compound & symmetry & case & theory & remark & result \\
\hline
wurtzite AlN & No. 186 & substitutional Li on the Al site neighboring substitutional Zn on the Al site ($\mathrm{Li_{Al}}$–$\mathrm{Zn_{Al}}$) & HSE06 & another spin is within 0.1 eV & M$_{tot}$ (q = +1) 2 μ_B; M$_{tot}$ (q = 0) 3 μ_B \\
ordered Hf$_{0.5}$Zr$_{0.5}$O$_2$ & No. 7 & substitutional Mg on the Hf site neighboring an O-site vacancy ($\mathrm{Mg_{Hf}}$–$\mathrm{V_{O}}$), modeled as an ordered alloy & HSE06 & - & M$_{tot}$ (q = 0) 0 μ_B; M$_{tot}$ (q = -1) 1 μ_B; M$_{tot}$ (q = -2) 0 μ_B; M$_{tot}$ (q = -4) 0 μ_B \\
diamond-cubic Ge & No. 227 & substitutional As neighboring a vacancy ($\mathrm{As_{Ge}}$–$\mathrm{V_{Ge}}$) & HSE06 & another spin is within 0.1 eV & M$_{tot}$ (q = -1) 0 μ_B \\
zinc blende GaSb & - & substitutional Te on the Sb site neighboring substitutional Zn on the Ga site ($\mathrm{Te_{Sb}}$–$\mathrm{Zn_{Ga}}$) & HSE06 & - & M$_{tot}$ (q = 0) 0 μ_B \\
CuAu-I ordered InGaAs2 & P-4m2 & Be on Ga's site next to Sn on In's site, an ordered alloy & HSE06 & Be_Ga–Sn_In(0) can rearrange into a lower defect & M$_{tot}$ (q = 0) 0 μ_B \\
cubic Sc$_2$O$_3$ & No. 206 & substitutional Si on the Sc site neighboring a Sc-site vacancy ($\mathrm{Si_{Sc}}$–$\mathrm{V_{Sc}}$) & HSE06 & the host may rearrange around Si_Sc–v_Sc(+3); another spin is within 0.1 eV & M$_{tot}$ (q = +3) 1 μ_B \\
cubic GaP & - & substitutional N on the P site neighboring substitutional S on the P site ($\mathrm{N_{P}}$–$\mathrm{S_{P}}$) & HSE06 & the host may rearrange around N_P–S_P(-1) & M$_{tot}$ (q = -1) 0 μ_B \\
rutile SnO$_2$ & - & substitutional Al on the Sn site neighboring substitutional Ta on the Sn site ($\mathrm{Al_{Sn}}$–$\mathrm{Ta_{Sn}}$) & HSE06 & - & M$_{tot}$ (q = +1) 1 μ_B; M$_{tot}$ (q = 0) 0 μ_B \\
wurtzite GaN & No. 186 & substitutional In on the Ga site neighboring substitutional Li on the Ga site ($\mathrm{In_{Ga}}$–$\mathrm{Li_{Ga}}$) & HSE06 & - & M$_{tot}$ (q = 0) 2 μ_B; M$_{tot}$ (q = -1) 1 μ_B; M$_{tot}$ (q = -2) 0 μ_B \\
monoclinic HfO$_2$ & - & substitutional S on the O site neighboring substitutional Zr on the Hf site ($\mathrm{S_{O}}$–$\mathrm{Zr_{Hf}}$) & HSE06 & S_O–Zr_Hf(+6) has rearranged away from the named sites; S_O–Zr_Hf(+6) may not be converged & M$_{tot}$ (q = +6) 0 μ_B \\
alpha-quartz SiO$_2$ & No. 154 & substitutional Ge on the Si site neighboring an O-site vacancy ($\mathrm{Ge_{Si}}$–$\mathrm{V_{O}}$) & HSE06 & - & M$_{tot}$ (q = 0) 0 μ_B \\
β-Ga2O3 & C2/m & C on O's site next to Fe on Ga's site & HSE06 & the host may rearrange around C_O–Fe_Ga(+6); C_O–Fe_Ga(+6) may not be converged & M$_{tot}$ (q = +6) 5 μ_B \\
zinc blende CdTe & - & substitutional Ag on the Cd site neighboring substitutional P on the Te site ($\mathrm{Ag_{Cd}}$–$\mathrm{P_{Te}}$) & HSE06 & - & M$_{tot}$ (q = +2) 0 μ_B; M$_{tot}$ (q = -1) 1 μ_B; M$_{tot}$ (q = -2) 0 μ_B \\
wurtzite ZnO & - & substitutional Sn on the Zn site neighboring substitutional Sn on the Zn site ($\mathrm{Sn_{Zn}}$–$\mathrm{Sn_{Zn}}$) & HSE06 & - & M$_{tot}$ (q = +2) 0 μ_B \\